| Formula | Space group | Case | Method | Mean Co 2p3/2 BE (with core hole) [eV] | Site-to-site spread in Co 2p3/2 binding energy (max − min) [eV] |
|---|---|---|---|---|---|
| MgCoGa | Imma | element: Co | r2SCAN, with a core hole | 778.03 | 0.00 |